{"formula": "Ag4 Bi3 O4 S4 Sb1", "sg": "I4mm", "xc": "GGA-PBEsol", "volume of the unit cell [Å³]": 546.2, "number of atoms in the cell": 32}
{"formula": "Ag2 Al1 Sr1", "sg": "R-3m", "xc": "GGA-PBEsol", "volume of the unit cell (hexagonal axes) [Å³]": 287.1, "number of formula units Z": 3}
{"formula": "Ge2 Mn2 Y1", "sg": "I4/mmm", "xc": "r²SCAN", "remark": "doubtful", "volume of the unit cell (10 atoms) [Å³]": 182.9}
{"formula": "KPrO2", "sg": "R-3m", "xc": "MS-PBEl", "volume of the unit cell (hexagonal axes, 12 atoms) [Å³]": 216.8}
{"formula": "Cd1 Li2 Se4 Si1", "sg": "I-4", "xc": "r²SCAN50", "volume of the unit cell (16 atoms) [Å³]": 380.5, "volume per atom [Å³]": 23.78}
{"formula": "Ru2 W1 Zn1", "sg": "P4/mmm", "xc": "WC", "volume of the unit cell [Å³]": 56.29, "number of formula units Z": 1}
{"formula": "Al2 Cu1 Ti1", "sg": "Imm2", "xc": "GGA-PBE", "volume of the unit cell [Å³]": 121.1, "number of atoms in the cell": 8}
{"formula": "Cr2 Nb1 O6", "sg": "Pc", "xc": "r²SCAN+U", "volume of the unit cell [Å³]": 749.5, "number of formula units Z": 8}